First-principles data

With r2SCAN, we obtain for CsNa<sub>2</sub>Hf<sub>6</sub>N<sub>9</sub> [C2/m] a conventional cell volume of 499.3 Å³ and a number of formula units Z of 2.
With r2SCAN, we obtain for Pd<sub>3</sub>Cu<sub>2</sub>In<sub>2</sub> [C2/m] a cell volume V (14 atoms) of 217.2 Å³.
With PBEsol, we obtain for LuCu2Si2 [I4/mmm] a unit-cell volume of 148.2 Å³, a number of atoms in the cell of 10 and a volume per atom of 14.82 Å³.
Calculations on WRuPd [Cmcm] with r2SCAN yield a unit cell volume (12 atoms) of 175.8 Å³ and a volume per atom of 14.65 Å³.
Calculations on CeAgSe<sub>2</sub> [I4<sub>1</sub>md] with r2SCAN yield a unit-cell volume (16 atoms) of 431.2 Å³ and a volume per atom of 26.95 Å³.
With PET-OMat-S (machine-learned potential), we obtain for PtCu<sub>6</sub>Pb [P-6m2] a unit cell volume of 112.5 Å³, a number of formula units Z of 1 and a volume per atom of 14.06 Å³.
With r²SCAN+rVV10, we obtain for YCoB [P4/nmm] a unit cell volume (6 atoms) of 93.66 Å³ and a volume per atom of 15.61 Å³.
Calculations on InHBr [C2/m] with r2SCAN yield a unit cell volume (12 atoms) of 374.0 Å³.